{"formula": "SrCaBN2Cl", "sg": "Pnma", "xc": "r2SCAN+U ΔSCF, scaled to measurement", "estimated energy of the first Ce³⁺ 4f–5d absorption band [eV]": 2.84}